Calculated properties

formula, symmetry, case, method, remark, result, measured
Sr4PBiSe, I4mm, -, DFT-LDA, -, calculated lowest direct bandgap 0.255 eV, -
YPt5Al2 intermetallic, I4/mmm, -, PET-OMat-S (machine-learned potential), -, lowest zone-centre optic mode frequency (negative when imaginary) 71.72 cm-1, -
chalcopyrite magnesium silicon arsenide, I-42d, missing As atom (V_As), DD-RSH-CAM, -, (+2/+3) level relative to the valence band maximum 0.26 eV; (+2/+3) level's depth below the conduction band minimum 1.67 eV; (+1/+2) level relative to the valence band maximum 0.32 eV; (+1/+2) level's depth below the conduction band minimum 1.60 eV; (0/+1) level relative to the valence band maximum 0.86 eV; (0/+1) level's depth below the conduction band minimum 1.07 eV, -
I4/mmm In(001)/Ccce AuSn4(010) stack, -, -, r2SCAN+rVV10, -, ideal work of separation 0.84 J/m2; shortest film–substrate distance 2.83 Å; contact potential difference Φ(In) − Φ(AuSn4) -0.34 eV, -
YOI (yttrium oxyiodide), R-3m, -, HSE06+D3, -, V/N 24 A^3/atom, -
NdZnPO, R-3m, valence-band holes, r2SCAN+SOC, -, thermopower at 300 K for a doping level of 1e+18 cm⁻³ 505 μV/K; thermopower at 300 K for a doping level of 1e+19 cm⁻³ 313 μV/K; thermopower at 300 K for a doping level of 1e+20 cm⁻³ 144 μV/K; thermopower at 300 K for a doping level of 1e+21 cm⁻³ 23 μV/K, -
Ba2RhHfO6 (barium rhodium hafnium oxide), Fm-3m, -, DFT (r2SCAN), -, free-carrier plasma energy without interband screening 1.76 eV; lowest plasmon frequency 0.83 eV; photon-energy span of the clear window above the plasmon 1.00 eV; αs (opaque sample) 81 %; T_lum (film thickness 10 nm) 82 %; mean imaginary part of the interband dielectric function from 800 to 2500 nm 0.17, -
Ag2CdSnSe3S, Cm, -, r2SCAN+rVV10, -, second-order elastic constant C44 14.5 GPa; second-order elastic constant C55 17.1 GPa; second-order elastic constant C66 5.9 GPa; second-order elastic constant C15 0.5 GPa; second-order elastic constant C25 1.5 GPa; second-order elastic constant C35 1.2 GPa, -
TiSn3O8 (titanium tin oxide), Immm, -, DFT (r2SCAN), -, average static dielectric constant 18.3; average polar optical phonon energy ħω_po 78 meV; ⟨ħω_ph⟩ 48 meV, -
CuPd3O4, Pmna, -, r2SCAN+U, -, shear modulus 41 GPa; modulus of elasticity 113 GPa, -
Mg2AlAsN4, Pmn21, (110) surface plane, DFT (r2SCAN), -, surface energy σ 1.6 J/m2, -
Ba3ZnON2, P4/mmm, F incorporated on the O sublattice (F_O), r2SCAN with HSE06 band edges, further charges may be stable, (0/+1) level relative to the valence band maximum 1.29 eV; (0/+1) level's depth below the conduction band minimum 0.00 eV, -
Tl2CaPaTe4 (thallium calcium protactinium telluride), P2/m, -, r2SCAN+rVV10, -, energy above the hull (EAH) 22 meV atom⁻¹; cohesive energy per atom 3.98 eV/atom; volumetric mass density 7.05 g/cm3; formation energy with SOC -0.975 eV/atom, -
Ta3InB2 (tantalum indium boride), P63/mmc, -, DFT (r2SCAN), -, mean Bader basin volume V_Bader of Ta 14.0 Å^3; mean Bader basin volume V_Bader of In 23.5 Å^3; mean Bader basin volume V_Bader of B 12.1 Å^3, -
cubic magnesium phosphide, -, "Al incorporated on the Mg sublattice (Al_Mg), in the growth environment that most promotes this defect", r2SCAN with HSE06 band edges, -, "defect formation energy ΔHD,q (q = +1, EF = EV) -1.12 eV; defect formation energy ΔHD,q (q = 0, EF = EV) 1.08 eV; defect formation energy ΔHD,q (q = -1, EF = EV) 3.87 eV", -
YOF (yttrium oxyfluoride), Fddd, -, DFT (r2SCAN), has imaginary modes, electronic contribution to the dielectric constant 3.06; refraction index 1.75; birefringence Δn 0.046; sub-bandgap reflectance 0.074; electronic polarizability 4.20 Å³ per formula unit; highest polar LO phonon frequency 609 cm-1, YOF (orthorhombic): refractive index = 1.76 (at 589 nm)